{"formula": "rock-salt ZnO", "case": "temperature: 300, bands: hse06, carriers: electrons, doping: 19", "xc": "perturbation theory (r2SCAN)", "electronic permittivity, as AMSET was given it": 4.8}